Simulation summary

Crystal; Symmetry; System; Theory; Remark; Result
trigonal Zn₂CaSb₂; P3̄m1; electrons in the conduction band; r2SCAN + SOC; The undoped crystal's own electrons and holes change the coefficient by 10 μV/K or more up to 10¹⁹ per cm³ at 300 K, up to 10¹⁹ at 600 K and up to 10²⁰ at 900 K, and the second set's often at heavier doping and lower temperature too. Those values hang on the overlap, and on giving electrons and holes the same relaxation time. r2SCAN can close a real gap. HSE06 gives these bands a gap of 0.27 eV; "thermopower at 900 K for a doping level of 1e+18 cm⁻³ -86 uV/K; thermopower at 900 K for a doping level of 1e+19 cm⁻³ -106 uV/K; thermopower at 900 K for a doping level of 1e+20 cm⁻³ -170 uV/K; thermopower at 900 K for a doping level of 1e+21 cm⁻³ -78 uV/K"
CsI; Fm-3m; -; r2SCAN+rVV10; -; "vibrational free energy at 50 K 5 meV atom⁻¹; vibrational free energy at 100 K -9 meV atom⁻¹; vibrational free energy at 200 K -55 meV atom⁻¹; vibrational free energy at 298 K -114 meV atom⁻¹; vibrational free energy at 600 K -337 meV atom⁻¹; vibrational free energy at 1000 K -694 meV atom⁻¹"
orthorhombic NaH₂I; Pmmn; -; DFT (PBEsol); -; computed energy band gap 3.98 eV
FrLi5(BO3)2; C2/c; -; DFT (r2SCAN); -; enthalpy of formation -2.36 eV/atom
tetragonal CrAg₆SiO₈; I4₁/amd; -; DFT (r2SCAN); -; "Im ε_inter at ħω = 3 eV 6.3; Im ε_inter at ħω = 5 eV 3.6"
cubic TiHf₃N₄; Pm3̄m; -; DFT (r2SCAN); -; "mean Bader basin volume V_Bader of Hf 10.8 Å^3; mean Bader basin volume V_Bader of Ti 8.8 Å^3; mean Bader basin volume V_Bader of N 12.0 Å^3"
trigonal AgLiAt₂; P3m1; -; hybrid DFT (HSE06); -; "computed min. direct gap 2.28 eV; computed band gap in the presence of spin-orbit coupling 1.44 eV; computed minimum direct band gap with spin-orbit coupling 1.44 eV"
hexagonal Ti₃GeN₂; P6₃/mmc; -; DFT (r2SCAN); -; "Drude plasma energy 3.6 eV; rms Fermi velocity 0.37 ×10⁶ m/s; Fermi-level density of states g(E_F) summed over spin 0.42 per eV per atom; λ 0.53; transport e-ph coupling strength (λ_tr) 0.57; λ_tr-weighted median phonon energy 31 meV"
fibrous red P; -; electrons in the conduction band; HSE06 + SOC; -; "highest power factor normalised by the relaxation time at room temperature 14 ×10¹⁰ W/(m K² s); highest power factor normalised by the relaxation time at 600 K 20 ×10¹⁰ W/(m K² s); highest power factor normalised by the relaxation time at 900 K 22 ×10¹⁰ W/(m K² s)"
tetragonal CuRu₂Zr₃; P4/mmm; -; DFT (r2SCAN); -; "plasma frequency ω_p 4.04 eV; RMS Fermi velocity 4.47 ×10⁵ m/s; electrical resistivity times electron MFP 15.1 ×10⁻¹⁶ Ω m²; minimum unscreened plasma frequency 2.98 eV; largest principal plasma frequency 4.48 eV; product of bulk resistivity and mean free path (ρ_0λ) along the optimal axis 12.3 ×10⁻¹⁶ Ω m²"
stannite-type ZnCu₂SiTe₄; -; Zn-site Ag, 1 in 4; N12; doubtful: it includes the strain energy of another functional's geometry; substitution energy E_sub 0.69 eV
orthorhombic Co₂FeMn; Imm2; -; DFT (r2SCAN); -; "plasma frequency ω_p 5.58 eV; RMS Fermi velocity 5.99 ×10⁵ m/s; electrical resistivity times electron MFP 11.4 ×10⁻¹⁶ Ω m²; minimum unscreened plasma frequency 4.93 eV; largest principal plasma frequency 6.02 eV; product of bulk resistivity and mean free path (ρ_0λ) along the optimal axis 9.26 ×10⁻¹⁶ Ω m²"
tetragonal AlZnZrHf; I4̄m2; -; DFT (r2SCAN); -; "Al-site V_zz -2.29 ×10²¹ V/m²; aluminum electric field gradient (EFG) asymmetry parameter 0.00; magnitude of e²qQ/h at the Al site 8.11 MHz; highest ν_NQR(Al) 2.43 MHz"
Ni₂Hf₀.₂₅Ta₀.₇₅Al; Fm3̄m; chemically disordered alloy; DFT (r2SCAN); -; "mixing energy -3.9 meV atom⁻¹; ΔH_mix/[x(1 − x)] -0.084 eV per shared site; density 10.17 g/cc; volume in excess of the Vegard's law prediction 0.1 %"
MnTa2F12; P-1; -; r2SCAN+U+rVV10 shifted to the HSE06 gap; -; "RI (long-wavelength limit) 1.55; electronic dielectric constant 2.41; refractive index at 589 nm 1.57; long-wavelength birefringence 0.019; optical birefringence at 589 nm 0.021; reciprocal dispersive power 60"
monoclinic Ca₄LaO₁₀B₃; Cm; -; vdW-DF-cx; -; bulk modulus K 99 GPa
Sr2Pd4CuSi3; P-4m2; -; DFT (r2SCAN); -; "4d-projected local density of states at the Fermi level per eV per strontium atom 0.45; 4d-projected local density of states at the Fermi level per eV per palladium atom 0.28; 3d-projected local density of states at the Fermi level per eV per copper atom 0.14; 3p-projected local density of states at the Fermi level per eV per silicon atom 0.67"
TlNpSbO6; Imma; -; DFT (r2SCAN); -; magnetic moment 0.00 μB/atom
tetragonal NiLaY₂; P4mm; -; DFT (PBEsol); -; "elastic modulus C13 36.06 GPa; elastic modulus C33 61.72 GPa; elastic modulus C44 12.61 GPa; direction-averaged ω_p 3.418 eV; ab-plane unscreened plasma frequency 3.669 eV; Drude plasma energy ħω_p along the c axis 2.850 eV"
rhombohedral AlV₃Ta₂; R3̄m; -; DFT (r2SCAN); -; "Im ε_inter at ħω = 0.5 eV 125; Im ε_inter at ħω = 0.75 eV 67; Im ε_inter at ħω = 1 eV 41; Im ε_inter at ħω = 1.25 eV 32; Im ε_inter at ħω = 1.5 eV 29; Im ε_inter at ħω = 2 eV 27"
WNi5Rh6; C2/m; -; DFT (r2SCAN); -; "5d-projected local density of states at the Fermi level per eV per tungsten atom 0.58; 3d-projected local density of states at the Fermi level per eV per nickel atom 1.18; 4d-projected local density of states at the Fermi level per eV per rhodium atom 0.89"
Be; Im-3m; -; DFT (r2SCAN); -; "volume-normalized absorption cross section of a small nanosphere in water (400–700 nm) 15 μm²/μm³; volume-normalized absorption cross section of a small nanosphere in water (700–1350 nm) 7.8 μm²/μm³"
monoclinic Hf₄Ca₄O₁₁; Pm; at 300 K; DFT (r2SCAN); -; "lattice thermal conductivity along the a axis within a single 100 nm grain 2.6 W/m·K; lattice contribution to the thermal conductivity along b within one grain of size 100 nm 2.3 W/m·K; lattice thermal conductivity along the c axis within a single 100 nm grain 2.6 W/m·K"
orthorhombic RhZnScO₄; Imma; -; DFT (r2SCAN); -; lowest optical-branch frequency at the BZ center (negative for an imaginary mode) 124.0 cm⁻¹